Computed values

Zr<sub>5</sub>Sn<sub>3</sub>Se [P6<sub>3</sub>/mcm]; r2SCAN, for the best-conducting or the mean polarisation (remark: above a zero of ε1 at 0.34 eV that is too damped to count); lowest plasmon energy ħω_p (highest-conductivity or averaged polarization): 16.86 eV
K<sub>3</sub>CrPu<sub>2</sub>Te<sub>6</sub> [C2/m]; r2SCAN+rVV10; energy above the convex hull: 41 meV/atom; crystal binding energy relative to isolated atoms: 3.61 eV/atom; mass per unit volume: 5.75 g/cc; formation energy with SOC: -1.182 eV/atom
Sn<sub>3</sub>As<sub>2</sub>S<sub>6</sub> [P-3]; HSE06 with spin–orbit coupling; thermoelectric power of the undoped crystal at 600 K: 214 μV K⁻¹; thermoelectric power of the undoped crystal at 900 K: 142 μV K⁻¹
SrPd3P [C2/m], neutral Pd vacancy (12-fold site), 30-atom cell, from the pure elements; hybrid DFT (HSE06) (remark: doubtful: it includes the strain energy of another functional's geometry); formation energy: 1.60 eV